Calculated properties

V4Pt in R-3m; PET-MAD-S 1.6 (machine-learned potential); isotropic shear modulus μ (Hill approximation): 66.54 GPa; Young's modulus (Voigt–Reuss–Hill average): 178.8 GPa; stiffness matrix element C11: 285.5 GPa; stiffness matrix element C12: 175.2 GPa; stiffness matrix element C13: 131.3 GPa; stiffness matrix element C33: 275.6 GPa
Ga2O3 in Pnnm; PBEsol; isotropic shear modulus μ (Hill approximation): 23.84 GPa; Young's modulus (Voigt–Reuss–Hill average): 51.00 GPa; Poisson's ratio (Voigt–Reuss–Hill average): 0.070; longitudinal sound speed in the polycrystalline material: 3.474 km/s; polycrystalline transverse sound velocity: 2.362 km/s; vs measured: Ga2O3 (β, C2/m): shear modulus 88 GPa (single crystal), Young's modulus 228 GPa (Voigt average from measured single-crystal stiffnesses), Poisson's ratio 0.295 (298 K, Voigt average of measured single-crystal stiffnesses)